{"compound": "C9H18S2Te", "space_group": "P2_1, No. 4", "method": "r2SCAN+rVV10", "Te 5p electron count per atom (filled states)": 3.9, "occupied Te 5p band center relative to the valence band maximum [eV]": -1.67, "S 3p electron count per atom (filled states)": 4.2, "occupied S 3p band center relative to the valence band maximum [eV]": -3.04}
{"compound": "Ca2NiRh3Si4", "space_group": "P-4m2", "method": "r²SCAN", "Ni 3d electron count per atom (filled states)": 8.9, "centre of gravity of the occupied Ni 3d states with respect to the Fermi energy [eV]": -2.39, "Rh 4d electron count per atom (filled states)": 8.5, "centre of gravity of the occupied Rh 4d states with respect to the Fermi energy [eV]": -3.33, "Si 3p electron count per atom (filled states)": 3.0, "centre of gravity of the occupied Si 3p states with respect to the Fermi energy [eV]": -3.74}
{"compound": "Cs6UO6", "space_group": "R-3", "method": "r2SCAN+rVV10", "Cs 5p electron count per atom (filled states)": 5.9, "occupied Cs 5p band center relative to the valence band maximum [eV]": -8.08, "U 6d electron count per atom (filled states)": 1.8, "occupied U 6d band center relative to the valence band maximum [eV]": -2.19, "U 5f electron count per atom (filled states)": 2.4, "occupied U 5f band center relative to the valence band maximum [eV]": -1.22}
{"compound": "YDy2K3O6", "space_group": "C2/m, No. 12", "method": "r²SCAN", "K 3p electron count per atom (filled states)": 6.0, "occupied K 3p band center relative to the valence band maximum [eV]": -12.19, "Dy 5d electron count per atom (filled states)": 1.3, "occupied Dy 5d band center relative to the valence band maximum [eV]": -1.61, "Y 4d electron count per atom (filled states)": 1.2, "occupied Y 4d band center relative to the valence band maximum [eV]": -1.57}